Simulation summary

trigonal AlGeO3 [P-31m], oxygen-site sulfur (SO), in the growth that favours it most / r2SCAN with HSE06 band edges (remark: further charges may be stable) / formation energy with Fermi level in mid gap: 1.85 eV
orthorhombic Ra2B5O9I [Pnn2], oxygen-on-iodine antisite (OI), site 2a at 0 0 0.64, in the growth that favours it most / r2SCAN with HSE06 band edges / formation energy with Fermi level in mid gap: 0.75 eV
tetragonal CdCuAgGeSe4 [I-4], cadmium-on-silver antisite (CdAg), in the growth that favours it most / r2SCAN+rVV10 with HSE06 band edges / formation energy with Fermi level in mid gap: 0.07 eV
cubic Rh2HgSe4 [Fd-3m], selenium-site fluorine (FSe), in the growth that favours it most / r2SCAN with HSE06 band edges / formation energy with Fermi level in mid gap: 0.90 eV
trigonal Ga2Mg2SeS4 [P-3m1], gallium-site silicon (SiGa), in the growth that favours it most / r2SCAN+rVV10 with HSE06 band edges (remark: further charges may be stable) / formation energy with Fermi level in mid gap: 1.28 eV
orthorhombic SnCa2O4 [Imma], tin-on-calcium antisite (SnCa), site 4a at 0 0 0, in the growth that favours it most / r2SCAN with HSE06 band edges (remark: further charges may be stable) / formation energy with Fermi level in mid gap: -1.61 eV
hexagonal MoWSe4 [P-6m2], molybdenum-site niobium (NbMo), in the growth that favours it most / r2SCAN+rVV10 with HSE06 band edges / formation energy with Fermi level in mid gap: -0.27 eV
monoclinic SnPtCa2O6 [P21/c], calcium-site vacancy (VCa), in the growth that favours it most / r2SCAN with HSE06 band edges (remark: further charges may be stable) / formation energy with Fermi level in mid gap: 2.52 eV
hexagonal BaLiAs [P-6m2], arsenic self-interstitial (As(i)), in the growth that favours it most / r2SCAN+rVV10 with HSE06 band edges / formation energy with Fermi level in mid gap: 1.91 eV
rhombohedral IrYF6 [R-3], fluorine-site vacancy (VF), in the growth that favours it most / r2SCAN with HSE06 band edges / formation energy with Fermi level in mid gap: 2.87 eV
CuNiSbS3 [P212121], Ni on Sb's site, in the growth that favours it most / r2SCAN with HSE06 band edges (remark: further charges may be stable) / formation energy with Fermi level in mid gap: 0.93 eV
GeS2 [I-42d], Sb on Ge's site, in the growth that favours it most / r2SCAN with HSE06 band edges / formation energy with Fermi level in mid gap: 1.21 eV
orthorhombic Sn2MgO5 [Cmcm], oxygen-site vacancy (VO), site 8f at 0 0.05 0.12, in the growth that favours it most / r2SCAN with HSE06 band edges (remark: further charges may be stable) / formation energy with Fermi level in mid gap: -0.13 eV
YAgTe2 [P-421m], Fe on Y's site, in the growth that favours it most / r2SCAN+rVV10 with HSE06 band edges (remark: further charges may be stable) / formation energy with Fermi level in mid gap: 0.72 eV
monoclinic Cu4Na2S3 [C2/m], sodium-on-copper antisite (NaCu), site 4i at 0.47 0 0.87, in the growth that favours it most / r2SCAN with HSE06 band edges / formation energy with Fermi level in mid gap: 1.08 eV
triclinic Y2SrSi3O10 [P-1], yttrium-on-strontium antisite (YSr), in the growth that favours it most / r2SCAN with HSE06 band edges / formation energy with Fermi level in mid gap: -0.50 eV
orthorhombic Zn3LaAs3 [Pnma], zinc-site vacancy (VZn), site 4c at 0.43 0.25 0.96, in the growth that favours it most / r2SCAN with HSE06 band edges / formation energy with Fermi level in mid gap: 0.68 eV
tetragonal Al2BiSe4 [P4/nnc], interstitial hydrogen (H(i)), in the growth that favours it most / r2SCAN+rVV10 with HSE06 band edges / formation energy with Fermi level in mid gap: 1.74 eV
trigonal Zn2NaRbP2 [P-3m1], rubidium-site vacancy (VRb), in the growth that favours it most / r2SCAN with HSE06 band edges / formation energy with Fermi level in mid gap: 0.14 eV
chalcopyrite CdGeP2 [I-42d], P on Ge's site, in the growth that favours it most / r2SCAN with HSE06 band edges / formation energy with Fermi level in mid gap: 0.84 eV
trigonal Mg2SrAs2 [P-3m1], strontium-on-magnesium antisite (SrMg), in the growth that favours it most / r2SCAN+rVV10 with HSE06 band edges / formation energy with Fermi level in mid gap: 1.07 eV
monoclinic Ga2InAs3 [Cc], arsenic-on-indium antisite (AsIn), in the growth that favours it most / r2SCAN+rVV10 with HSE06 band edges / formation energy with Fermi level in mid gap: 1.50 eV
PX-phase TiPbO3, oxygen-site fluorine (FO), site 8h at 0.26 0.55 0, in the growth that favours it most / r2SCAN with HSE06 band edges (remark: further charges may be stable) / formation energy with Fermi level in mid gap: -0.43 eV
orthorhombic AuLaBaSeS2 [Cmcm], lanthanum-site vacancy (VLa), in the growth that favours it most / r2SCAN+rVV10 with HSE06 band edges / formation energy with Fermi level in mid gap: 1.19 eV
tetragonal ZnCdMg2S4 [I-42m], zinc-site aluminum (AlZn), in the growth that favours it most / r2SCAN with HSE06 band edges / formation energy with Fermi level in mid gap: -0.59 eV
wolframite-type TaGaO4, oxygen self-interstitial (O(i)), in the growth that favours it most / r2SCAN with HSE06 band edges / formation energy with Fermi level in mid gap: 3.35 eV
cubic YB3H12 [Fm-3c], yttrium-site magnesium (MgY), in equilibrium with the phases into which the crystal would decompose / r2SCAN with HSE06 band edges / formation energy with Fermi level in mid gap: 2.86 eV
tetragonal CdMgTe2 [I-42d], magnesium-site vacancy (VMg), in the growth that favours it most / r2SCAN+rVV10 with HSE06 band edges (remark: further charges may be stable) / formation energy with Fermi level in mid gap: 1.32 eV
CuAuIn2S4 [Fmm2], Au vacancy, in the growth that favours it most / r2SCAN with HSE06 band edges / formation energy with Fermi level in mid gap: 0.06 eV
Mg2CdSe3 [Cc], F on Se's site, site 4a at 0.37 0.09 0.12, in the growth that favours it most / r2SCAN+rVV10 with HSE06 band edges (remark: further charges may be stable) / formation energy with Fermi level in mid gap: 1.21 eV
wurtzstannite HgCu2GeS4, mercury-site vacancy (VHg), in the growth that favours it most / r2SCAN with HSE06 band edges (remark: further charges may be stable) / formation energy with Fermi level in mid gap: 1.13 eV
tetragonal WOF4 [I4], fluorine-on-oxygen antisite (FO), in the growth that favours it most / r2SCAN+rVV10 with HSE06 band edges (remark: further charges may be stable; Its formation energy is below zero at every Fermi level, so either the crystal takes up this defect in bulk, or a competing phase that would limit it isn't listed) / formation energy with Fermi level in mid gap: -0.86 eV